According to DFT-r2SCAN, SrLa3Rh8 in R3m has a zz component of the Sr electric-field-gradient tensor in its principal axis system of -0.22 ×10²¹ V/m², a strontium electric field gradient (EFG) asymmetry parameter of 0.00, an abs(C_Q) for Sr of 1.62 MHz and a highest Sr NQR frequency of 0.270 MHz.

According to DFT-r2SCAN, MgPd6Cu in P4/mmm has a zz component of the Mg electric-field-gradient tensor in its principal axis system of -0.04 ×10²¹ V/m², a zz component of the Cu electric-field-gradient tensor in its principal axis system of -0.32 ×10²¹ V/m², a copper electric field gradient (EFG) asymmetry parameter of 0.00, an abs(C_Q) for Cu of 1.73 MHz and a highest Cu NQR frequency of 0.864 MHz.

According to DFT-r2SCAN, Bi2SnO5 in Pnma has a zz component of the Sn electric-field-gradient tensor in its principal axis system of 7.67 ×10²¹ V/m² and a tin electric field gradient (EFG) asymmetry parameter of 0.46.

At the DFT-r2SCAN level, Ta₂Mn₃Ru in #194 shows a zz component of the Ta electric-field-gradient tensor in its principal axis system of -1.66 ×10²¹ V/m², a tantalum electric field gradient (EFG) asymmetry parameter of 0.74, an abs(C_Q) for Ta of 127 MHz, a highest Ta NQR frequency of 25.7 MHz, a zz component of the Mn electric-field-gradient tensor in its principal axis system of -1.32 ×10²¹ V/m² and a manganese electric field gradient (EFG) asymmetry parameter of 0.55.